DFT results

Compound & Space group & System & Method & Remark & Result \\
\hline
intermetallic MoCo$_6$Ga & No. 123 & - & HSE & - & theoretical band gap 0.00 eV \\
intermetallic Ni$_2$RhAl$_3$ & No. 156 & - & HSE03 & - & density of states within about 0.2 eV of the Fermi level 0.371 states/eV per atom \\
Hf5Sb3 & P63/mcm & - & r²SCAN & - & volume 21.6 Å³/atom \\
NiGeO$_3$ & No. 15 & - & Boltzmann equation in the hybrid HSE06 & - & share of the lattice thermal conductivity that is tunnelling between modes at 300 K by the Boltzmann equation in HSE06 3.57 %; mean width of the phonons, as a share of their frequency, in HSE06 at 300 K 1.3 % \\
La$_4$CO$_3$ & No. 65 & - & r²SCAN & - & field gradient Vzz (C) 0.11 ×10²¹ V/m²; field gradient's asymmetry (C) 0.05 \\
HfMo2O8 & P-31c & - & r²SCAN+rVV10 & - & formation energy -2.56 eV/atom \\
O3-NaTiS$_2$ (10$\bar{1}$4) surface & - & S-terminated, with NaTi beneath & r²SCAN & - & surface energy 0.37 J/m2 \\
Al10Si2O19 & Pm & - & r²SCAN & signs depend on the cell's orientation & Pockels coefficient (r33) -0.78 pm/V; Pockels coefficient (r42) 0.24 pm/V; Pockels coefficient (r53) 0.22 pm/V; Pockels coefficient (r31) 0.19 pm/V; Pockels coefficient (r13) -0.16 pm/V; Pockels coefficient (r62) -0.10 pm/V \\